Task: estimate the r2SCAN+U result for TiVF6 (space group Fm-3m).
Answer: net moment 0.38 μB/atom

Task: estimate the HSE result for ScPd6Ge2 (space group P-62m).
Answer: energy of formation -0.75 eV/atom

Task: estimate the r2SCAN+rVV10 result for glassy Si0.94Zr0.06OxNy (N/(N+O) = 0.22) (remark: a learned potential made the glass).
Answer: density 2.563 g/cm³, Young's modulus 90.770 GPa, mean coordination of the cations 4.038, mean bond length 1.684 Å and formation energy -2.498 eV/atom

Q: What does r²SCAN give for Ge2SbO6 (space group C2/c) (remark: metallic, and in good metals electrons carry most of the heat)?
A: The bulk over shear modulus is 1.92, the longitudinal sound speed is 4.58 km/s, the transverse sound speed is 2.54 km/s, the mean sound speed is 2.83 km/s, the Debye temperature is 350 K and the minimum lattice thermal conductivity is 0.93 W/(m K).

Task: estimate the r2SCAN+rVV10 result for Sc4PBr6 (space group Pbam).
Answer: electrons per atom (filled shells, Sc 3d) 1.8, band centre from the Fermi level (filled shells, Sc 3d) -3.19 eV, electrons per atom (filled shells, P 3p) 4.0, band centre from the Fermi level (filled shells, P 3p) -3.85 eV, electrons per atom (filled shells, Br 4p) 5.4 and band centre from the Fermi level (filled shells, Br 4p) -5.10 eV

Q: What does r2SCAN+rVV10 give for a film of orthorhombic Ca3SiO(110) on orthorhombic Pb3O4(110)?
A: The work of separation is 1.77 J/m², the shortest distance across is 1.68 Å and the interface dipole is -1.18 eV.

Q: What does HSE give for Fe on Si's site in amorphous La2Si2O7 (mean over sites) (remark: this method failed its lab check; a learned potential made the glass)?
A: The transition level above valence band (0/-1) is 1.55 eV, the transition level below conduction band (0/-1) is 4.28 eV, the transition level above valence band (-1/-2) is 3.88 eV and the transition level below conduction band (-1/-2) is 1.96 eV.

Task: estimate the r2SCAN+U result for the Sr2NiUO6(001) surface (space group P21/c) (outermost layer 2 O, subsurface NiU, from the bulk band edges).
Answer: surface ionization energy 4.41 eV

Q: What does r²SCAN give for Ti2NbNi (space group P4/mmm) (remark: elastically unstable)?
A: The density is 6.70 g/cm³.

Task: estimate the r²SCAN result for a Ga atom occupying a Ni lattice site (site 6 of 6) in FeCoNi3 (space group P3m1) (5.56% Ga-doped).
Answer: density of states within about 0.4 eV of the Fermi level 0.924 states/eV per atom, spin polarisation near the Fermi level -68.38 %, net spin moment of the cell 38.15 μB and largest spin moment on one atom 2.757 μB

Q: What does r2SCAN + SOC give for AgHg2BSe4 (space group I-4) (remark: The undoped crystal's own electrons and holes change the coefficient by 10 μV/K or more up to 10¹⁸ per cm³ at 300 K, up to 10¹⁹ at 600 K and up to 10²⁰ at 900 K, and the second set's often at heavier doping and lower temperature too. Those values, of which some even have their sign reversed, hang on the gap, and on giving electrons and holes the same relaxation time. r2SCAN usually makes a gap too narrow. HSE06 gives these bands a gap of 0.59 eV)?
A: The undoped conductivity over relaxation time (a, 300 K) is 0.18 ×10¹⁸ per Ω m s, the undoped conductivity over relaxation time (a, 600 K) is 1.0 ×10¹⁸ per Ω m s, the undoped conductivity over relaxation time (a, 900 K) is 2.4 ×10¹⁸ per Ω m s, the undoped conductivity over relaxation time (c, 300 K) is 0.084 ×10¹⁸ per Ω m s, the undoped conductivity over relaxation time (c, 600 K) is 0.53 ×10¹⁸ per Ω m s and the undoped conductivity over relaxation time (c, 900 K) is 1.4 ×10¹⁸ per Ω m s.

Q: What does PET-OMAD-S (machine-learned potential) give for molybdenum diarsenide (space group C2/m) (under 5 GPa pressure)?
A: The shear modulus (Hill average) is 93.00 GPa, the Young's modulus (Hill average) is 235.4 GPa, the Poisson's ratio (Hill average) is 0.266, the longitudinal speed of sound in a polycrystal is 5.856 km/s, the transverse speed of sound in a polycrystal is 3.308 km/s and the elastic Debye temperature is 434.6 K.